Computed values

DFT-PBE run on Fe2Al3Si in Fd-3m finished: conventional cell volume (Z = 16) = 1242 Å³
DFT (LDA) run on cobalt germanide (CoGe) in P6_3/mmc, no. 194 finished: volume of the unit cell (4 atoms) = 62.00 Å³
HSE06+D3 run on SiSe15O32 in Cm, no. 8 finished: cell volume = 1344 Å³, number of formula units Z = 2
r²SCAN+D3(BJ) run on YHf2TaO8 in I-4m2 finished: cell volume V = 322.3 Å³, number of atoms in the cell = 24
HSE06+D3 run on GeAsSe in Pnna, no. 52 finished: cell volume V = 576.7 Å³, number of formula units Z = 8
r²SCAN+rVV10 run on magnesium telluride (MgTe) in P4_2/mnm, no. 136 finished: conventional cell volume (8 atoms) = 278.1 Å³
HSE12s run on platinum copper boride (Pt2CuB) in P-3m1, no. 164 (remark: doubtful: it relaxed to a cell whose proportions differ from the given one's by over 8%) finished: cell volume (4 atoms) = 52.59 Å³
DFT-r2SCAN run on strontium lanthanum tungsten nitride (Sr3LaWN5) in Pna2_1, no. 33 finished: volume of the conventional unit cell (40 atoms) = 724.0 Å³
PW91 run on cadmium oxide (CdO) in F-43m, no. 216 finished: unit cell volume (8 atoms) = 136.0 Å³
DFT-PBEsol run on cadmium mercury zinc sulfide (CdHg4ZnS6) in Cm, no. 8 finished: unit-cell volume (Z = 2) = 578.0 Å³
SevenNet-l3i5 (machine-learned potential) run on indium lithium selenide (InLiSe) in P4/mmm, no. 123 finished: unit-cell volume (3 atoms) = 78.88 Å³
DFT-r2SCAN run on orthorhombic RhGe finished: conventional cell volume = 121.0 Å³, number of atoms in the cell = 8
DFT (LDA) run on zinc telluride (ZnTe) in R3m, no. 160 finished: unit cell volume (hexagonal axes) = 487.4 Å³, number of atoms in the cell = 18
r²SCAN+D4 run on BiSeBr in P6_3mc, no. 186 finished: unit cell volume = 191.8 Å³, number of atoms in the cell = 6
PET-OMat-S (machine-learned potential) run on Cu2ZnTiS2Se2 in Ama2, no. 40 finished: volume of the unit cell = 666.7 Å³, number of atoms in the cell = 32, volume per atom = 20.83 Å³
DFT-PBEsol run on intermetallic AgCuPdSn in Pm, no. 6 finished: unit cell volume (Z = 2) = 126.9 Å³, volume per atom = 15.86 Å³